Calculated properties

Sr2Ca2Sb2Se (space group I4/mmm, No. 139); GGA-PBEsol; unit cell volume (Z = 2) 471.0 Å³
Ga2SbAs (space group I-42d); r2SCAN+rVV10; unit cell volume 405.1 Å³; number of formula units Z 4
wurtzite ZnS (space group P63mc); MACE-MPA-0 (machine-learned potential); unit cell volume 81.09 Å³; number of formula units Z 2; volume per atom 20.27 Å³
KNaTaNbO6 (space group Pmmm, No. 47); GGA-PBEsol; unit cell volume (10 atoms) 124.9 Å³
In3Ga3AsP5 (space group Cm, No. 8); MACE-MPA-0 (machine-learned potential); unit cell volume (24 atoms) 583.4 Å³; volume per atom 24.31 Å³
LaCoGe3 (space group I4mm, No. 107); PBE0; unit cell volume 182.8 Å³; number of formula units Z 2
GaMoO(PO4)2 (space group P4cc); r2SCAN+U; unit cell volume 673.9 Å³; number of atoms in the cell 52
In6B (space group Pmmn, No. 59); r²SCAN; unit cell volume 1333 Å³; number of formula units Z 8
MgCdZn2O4 (space group I4/mmm, No. 139); PBE+D3; unit cell volume 172.7 Å³; number of formula units Z 2
Cu2Te3 (space group C2/m, No. 12); rev-vdW-DF2; unit cell volume (Z = 4) 464.4 Å³; volume per atom 23.22 Å³
ScRhCl6 (space group C2, No. 5); r2SCAN+rVV10; unit cell volume 374.6 Å³; number of atoms in the cell 16
RbKS3 (space group Cmc21); GGA-PBEsol; unit cell volume 550.9 Å³; number of formula units Z 4; volume per atom 27.54 Å³
TiNbPdZn (space group P4mm, No. 99); r²SCAN; unit cell volume (4 atoms) 63.13 Å³
MgPb3Sn2Se6 (space group P3m1, No. 156); HISS; unit cell volume 324.1 Å³; number of atoms in the cell 12
Ba2ZrSnSe6 (space group P4/mmm); GGA-PBEsol; unit cell volume 288.9 Å³; number of atoms in the cell 10
stannite-type copper cadmium tin selenide; r²SCAN; unit cell volume 392.8 Å³; number of formula units Z 2; volume per atom 24.55 Å³
TeSO (space group P2_1, No. 4); r2SCAN+rVV10; unit cell volume 984.9 Å³; number of formula units Z 14
KTi2TaO6 (space group P4mm, No. 99); MACE-MPA-0 (machine-learned potential) (remark: not the ground state); unit cell volume 145.5 Å³; number of formula units Z 1; volume per atom 14.55 Å³
HfTi2Pt4Sb4 (space group C2, No. 5); HSE; unit cell volume 473.5 Å³; number of atoms in the cell 22
Sr3ZrAl2O9 (space group P-3m1, No. 164); LDA; unit cell volume (Z = 1) 173.2 Å³
BaHfWN4 (space group P2_1/m, No. 11); r²SCAN; unit cell volume 235.7 Å³; number of formula units Z 2
CsAuTeSe2 (space group C2/c); r²SCAN; unit cell volume 707.6 Å³; number of formula units Z 4
Cs2GeBr4 (space group I4/mmm, No. 139); HSE; unit cell volume 558.8 Å³; number of formula units Z 2; volume per atom 39.91 Å³
Ba12IrPd6 (space group R-3, No. 148); r²SCAN; unit cell volume (hexagonal axes, Z = 3) 2288 Å³